Calculated properties

yttrium nickel aluminum germanide (Y2Ni4AlGe3) [P-4m2] / r²SCAN / Y 4d PDOS at EF (states/eV/Y atom) 0.63 / Ni 3d PDOS at EF (states/eV/Ni atom) 0.60 / Al 3p PDOS at EF (states/eV/Al atom) 0.33 / Ge 4s PDOS at EF (states/eV/Ge atom) 0.022 / Ge 4p PDOS at EF (states/eV/Ge atom) 0.35
Y4PdTeSe2 [P2/m] / r2SCAN+rVV10 / mean imaginary dielectric constant ε₂ due to interband transitions at wavelengths of 800 to 2500 nm 21
strontium manganese nitride (Sr4MnN4) [P-1] / r²SCAN / energy above the hull (EAH) 78 meV atom⁻¹ / E_coh per atom 4.06 eV per atom / theoretical density 4.45 g/cm^3
Sc2(SeO3)2(SeO4) [P21/c], F-on-O substitution, site multiplicity 4, Wyckoff letter e, coordinates 0.23 0.53 0.48 / r2SCAN with HSE06 band edges / E_ZPL (electron capture, initial charge +1) 2.96 eV / classical barrier height Eb for radiationless electron capture at defect charge +1 0.11 eV
Ga4AlBN6 [R3] / PET-OMat-S+D3(BJ) (machine-learned potential) / cell volume per atom 10.2 Å3/atom
NbIr intermetallic [Cmmm] / HSE12s / lowest q = 0 optical phonon frequency ν_opt (minus sign if imaginary) 102.0 1/cm
CdHgZn4S4Se2 [Cm] / TM (remark: doubtful: it includes the strain energy of another functional's geometry) / energy of mixing ΔE_mix (reference states: HgZn2S2Se and CdZn2S2Se, both in space group Imm2) -0.260 meV atom⁻¹
Ni3In [P63/mmc], dilute Cu solute / r²SCAN (remark: it replaces Ni) / enthalpy of solution at saturation 0.02 eV / ΔV 0.9 Å³ per solute atom
calcium zirconium titanium oxide (CaZrTi2O7) [P-1] / r²SCAN / ⟨q_Bader⟩(Ca) 1.62 e / ⟨q_Bader⟩(Zr) 2.69 e / ⟨q_Bader⟩(Ti) 2.35 e / ⟨q_Bader⟩(O) -1.29 e
Ta2NbZn intermetallic [P21/m] / r²SCAN / elastic constant C11 240 GPa / elastic constant C12 138 GPa / elastic constant C13 127 GPa / elastic constant C22 260 GPa / elastic constant C23 120 GPa / elastic constant C33 259 GPa
Ba3Al2N4 [Pnna], at 600 K / r²SCAN / force from third-order IFCs as % of that from second-order IFCs at classical thermal displacements 21 / percent of heat-carrying phonon scattering due to four-phonon processes 12 / off-diagonal contribution to lattice thermal conductivity in percent 33
Mn2NiIn3 intermetallic [P4/mmm] / PBEsol+DMFT / largest paramagnetic-state d-shell local moment at long times 3.213 μ_B / largest instantaneous d-shell magnetic moment 3.420 μ_B
PaZrTc2 intermetallic [Fm-3m] / r2SCAN, for the best-conducting or the mean polarisation (remark: above a zero of ε1 at 1.07 eV that is too damped to count) / Epl of the lowest plasmon mode (best-conducting or average polarization) 12.75 eV
FeAsSiO [P4mm] / CHGNet 0.3.0 (machine-learned potential) (remark: not the ground state; doubtful: it relaxed to a cell whose proportions differ from the given one's by over 8%; without LO-TO splitting) / highest-frequency Γ mode without LO–TO splitting 435 1/cm
Ba2Cu2CoAmO7 [Pmmm] / HSE06 / computed bandgap Eg for a single spin orientation 2.35 eV
C16H20Cl2CuN4O10 [P-1] / r2SCAN+rVV10 / elastic constant C44 8.1 GPa / elastic constant C55 7.9 GPa / elastic constant C66 9.0 GPa / elastic constant C14 0.8 GPa / elastic constant C15 -2.6 GPa / elastic constant C16 3.4 GPa
InSnSe3 [P-31m] / rVV10 / formation energy from the elements -0.34 eV per atom
scandium nickel germanide (Sc3NiGe2) [Pnma] / r²SCAN / shear modulus 54 GPa / modulus of elasticity in tension 137 GPa
glassy Zn20Sn20O60 (at.%), O monovacancy, avg. over sites / r²SCAN (remark: the same calculation in HSE06 failed its lab check; a learned potential made the glass) / transition level ε(2+/+) measured from the VBM 1.54 eV / transition level ε(+/0) measured from the VBM 1.13 eV / transition level ε(2+/0) measured from the VBM 1.50 eV
MgIrPtB [Amm2] / r²SCAN / shear modulus 99.0 GPa / modulus of elasticity in tension 254 GPa / Poisson coefficient 0.28 / theoretical density 13.3 g/cm^3 / K 193 GPa / elastic anisotropy (universal index) 0.69
Tl2PdO2 [Immm] / LDA / cell volume per atom 16.1 Å3/atom
Ba2ZrOSe3 [Immm] / r2SCAN+rVV10 / bulk modulus K 67 GPa
manganese cobalt copper nitride (MnCo2CuN) [P4/mmm] / r²SCAN / L* value 74 / CIELAB red-green coordinate a* 3 / CIELAB b* 0.00 / C* value in CIELAB color space 3
SrAgSn3 [Cmcm] / r²SCAN / g(EF) 0.30 per eV per atom
CaTiNbIr2 intermetallic [I-4m2] / r²SCAN / main component Vzz of the EFG tensor at Ca 1.86 ×10²¹ V/m² / ηQ(Ca) 0.00 / magnitude of the Ca quadrupole coupling constant 1.84 MHz / frequency of the uppermost Ca NQR line 0.394 MHz / main component Vzz of the EFG tensor at Ti 4.82 ×10²¹ V/m² / ηQ(Ti) 0.00
Nb2MoAl9 [C2/m] / PBEsol+DMFT / largest paramagnetic-state d-shell local moment at long times 0.400 μ_B / largest instantaneous d-shell magnetic moment 1.745 μ_B
barium manganese hafnium telluride (Ba2MnHfTe5) [Cmc21] / HSE06 / computed direct gap Eg^dir 0.90 eV
ScInO3 [R-3], electrons / HSE06 with spin–orbit coupling / maximum power factor divided by relaxation time at 300 K 2.7 ×10¹⁰ W/(m K² s) / maximum power factor divided by relaxation time at 600 K 7.4 ×10¹⁰ W/(m K² s) / maximum power factor divided by relaxation time at 900 K 13 ×10¹⁰ W/(m K² s)
CsScGeBr6 [P312], under 2 GPa pressure / r²SCAN (remark: without LO-TO splitting) / highest-frequency Γ mode without LO–TO splitting 264 1/cm
modified spinel zinc silicate, temperature: 300 K / r²SCAN / a-axis κph within one 100 nm crystallite 4.2 W m⁻¹ K⁻¹ / κL ∥ b (within one 100 nm grain) 3.5 W m⁻¹ K⁻¹ / κL ∥ c (within one 100 nm grain) 2.6 W m⁻¹ K⁻¹
tantalum manganese iron silicide (TaMnFeSi) [F-43m] / r²SCAN / formation energy from the elements -0.31 eV per atom
BiSF [Pnma] / r2SCAN with spin–orbit coupling / Seebeck coefficient along a at zero doping and T = 900 K -129 uV/K / undoped b-axis Seebeck coefficient at 900 K -589 uV/K / thermoelectric power of the undoped crystal parallel to the c axis at 900 K 324 uV/K